Q: What does GAM give for In2MnTeO8 in Cmmm (remark: other calculations of this phase find no net moment)?
A: The net moment is 3.0 μB/formula unit.

Q: What does PBE give for LaCOB in Cm?
A: The net moment is 0.00 μB/formula unit.